{"compound": "Fe2CuAgO4", "space_group": "P-6m2, no. 187", "method": "r2SCAN+U and HSE06", "largest longitudinal component of the piezoelectric stress tensor in any direction [C m⁻²]": 0.00, "effective d33 along the optimum direction [pC/N]": 0.0, "max. piezo charge constant d (shear mode) [pC/N]": 0.0, "hydrostatic charge coefficient dh (absolute value) [pC/N]": 0.0, "longitudinal piezoelectric g constant maximised over direction [mV m/N]": 0.1, "(k_t²)_max [%]": 0.0}
{"compound": "BT2", "space_group": "C2, no. 5", "method": "r2SCAN meta-GGA", "largest longitudinal component of the piezoelectric stress tensor in any direction [C m⁻²]": 1.65, "effective d33 along the optimum direction [pC/N]": 9.9, "max. piezo charge constant d (shear mode) [pC/N]": 10.4, "hydrostatic charge coefficient dh (absolute value) [pC/N]": 3.9, "longitudinal piezoelectric g constant maximised over direction [mV m/N]": 37.7, "(k_t²)_max [%]": 4.6}
{"compound": "AgInS2", "space_group": "Pna21", "method": "r2SCAN meta-GGA", "largest longitudinal component of the piezoelectric stress tensor in any direction [C m⁻²]": 0.43, "effective d33 along the optimum direction [pC/N]": 9.9, "max. piezo charge constant d (shear mode) [pC/N]": 16.0, "hydrostatic charge coefficient dh (absolute value) [pC/N]": 0.9, "longitudinal piezoelectric g constant maximised over direction [mV m/N]": 107, "(k_t²)_max [%]": 2.3}
{"compound": "BeCd3O4", "space_group": "Pmn21, no. 31", "method": "r2SCAN meta-GGA", "largest longitudinal component of the piezoelectric stress tensor in any direction [C m⁻²]": 1.25, "effective d33 along the optimum direction [pC/N]": 15.5, "max. piezo charge constant d (shear mode) [pC/N]": 22.4, "hydrostatic charge coefficient dh (absolute value) [pC/N]": 0.5, "longitudinal piezoelectric g constant maximised over direction [mV m/N]": 124, "(k_t²)_max [%]": 8.0}
{"compound": "HfSrGe2O7", "space_group": "C2, no. 5", "method": "r2SCAN meta-GGA", "largest longitudinal component of the piezoelectric stress tensor in any direction [C m⁻²]": 0.83, "effective d33 along the optimum direction [pC/N]": 6.2, "max. piezo charge constant d (shear mode) [pC/N]": 12.4, "hydrostatic charge coefficient dh (absolute value) [pC/N]": 3.0, "longitudinal piezoelectric g constant maximised over direction [mV m/N]": 55.5, "(k_t²)_max [%]": 3.3}
{"compound": "half-Heusler BiMgLi", "method": "r2SCAN+rVV10 and r2SCAN", "largest longitudinal component of the piezoelectric stress tensor in any direction [C m⁻²]": 0.04, "effective d33 along the optimum direction [pC/N]": 0.7, "max. piezo charge constant d (shear mode) [pC/N]": 1.1, "hydrostatic charge coefficient dh (absolute value) [pC/N]": 0.0, "longitudinal piezoelectric g constant maximised over direction [mV m/N]": 5.1, "(k_t²)_max [%]": 0.0}
{"compound": "Al2AuAgO4", "space_group": "P-6m2, no. 187", "method": "r2SCAN meta-GGA", "largest longitudinal component of the piezoelectric stress tensor in any direction [C m⁻²]": 0.04, "effective d33 along the optimum direction [pC/N]": 0.2, "max. piezo charge constant d (shear mode) [pC/N]": 0.4, "hydrostatic charge coefficient dh (absolute value) [pC/N]": 0.0, "longitudinal piezoelectric g constant maximised over direction [mV m/N]": 1.7, "(k_t²)_max [%]": 0.0}
{"compound": "La4O4Se2S", "space_group": "Amm2", "method": "r2SCAN meta-GGA", "largest longitudinal component of the piezoelectric stress tensor in any direction [C m⁻²]": 0.94, "effective d33 along the optimum direction [pC/N]": 29.0, "max. piezo charge constant d (shear mode) [pC/N]": 73.6, "hydrostatic charge coefficient dh (absolute value) [pC/N]": 1.0, "longitudinal piezoelectric g constant maximised over direction [mV m/N]": 98.4, "(k_t²)_max [%]": 3.0}
{"compound": "SnMn2NiO6", "space_group": "P1, no. 1", "method": "r2SCAN+U and HSE06", "largest longitudinal component of the piezoelectric stress tensor in any direction [C m⁻²]": 0.39, "effective d33 along the optimum direction [pC/N]": 3.1, "max. piezo charge constant d (shear mode) [pC/N]": 5.8, "hydrostatic charge coefficient dh (absolute value) [pC/N]": 1.1, "longitudinal piezoelectric g constant maximised over direction [mV m/N]": 30.0, "(k_t²)_max [%]": 0.5}
{"compound": "Sc2AlMoO6", "space_group": "R3", "method": "r2SCAN+U and HSE06", "largest longitudinal component of the piezoelectric stress tensor in any direction [C m⁻²]": 0.93, "effective d33 along the optimum direction [pC/N]": 4.6, "max. piezo charge constant d (shear mode) [pC/N]": 5.6, "hydrostatic charge coefficient dh (absolute value) [pC/N]": 2.4, "longitudinal piezoelectric g constant maximised over direction [mV m/N]": 34.5, "(k_t²)_max [%]": 2.4}
{"compound": "SmTlP2Se6", "space_group": "P21, no. 4", "method": "r2SCAN+rVV10 and r2SCAN", "largest longitudinal component of the piezoelectric stress tensor in any direction [C m⁻²]": 0.15, "effective d33 along the optimum direction [pC/N]": 3.8, "max. piezo charge constant d (shear mode) [pC/N]": 5.9, "hydrostatic charge coefficient dh (absolute value) [pC/N]": 2.2, "longitudinal piezoelectric g constant maximised over direction [mV m/N]": 35.5, "(k_t²)_max [%]": 0.4}
{"compound": "Ca2Sr2SbAsO", "space_group": "I4mm, no. 107", "method": "r2SCAN+rVV10 and r2SCAN", "largest longitudinal component of the piezoelectric stress tensor in any direction [C m⁻²]": 0.65, "effective d33 along the optimum direction [pC/N]": 8.2, "max. piezo charge constant d (shear mode) [pC/N]": 8.0, "hydrostatic charge coefficient dh (absolute value) [pC/N]": 3.9, "longitudinal piezoelectric g constant maximised over direction [mV m/N]": 51.0, "(k_t²)_max [%]": 2.9}
{"compound": "defect chalcopyrite zinc selenogallate", "space_group": "I-4, no. 82", "method": "r2SCAN meta-GGA", "largest longitudinal component of the piezoelectric stress tensor in any direction [C m⁻²]": 0.07, "effective d33 along the optimum direction [pC/N]": 1.0, "max. piezo charge constant d (shear mode) [pC/N]": 2.1, "hydrostatic charge coefficient dh (absolute value) [pC/N]": 0.0, "longitudinal piezoelectric g constant maximised over direction [mV m/N]": 11.0, "(k_t²)_max [%]": 0.1}
{"compound": "Ge3TeSe2", "space_group": "P3m1, no. 156", "method": "r2SCAN+rVV10 and r2SCAN", "largest longitudinal component of the piezoelectric stress tensor in any direction [C m⁻²]": 3.12, "effective d33 along the optimum direction [pC/N]": 96.1, "max. piezo charge constant d (shear mode) [pC/N]": 185, "hydrostatic charge coefficient dh (absolute value) [pC/N]": 46.8, "longitudinal piezoelectric g constant maximised over direction [mV m/N]": 159, "(k_t²)_max [%]": 29.6}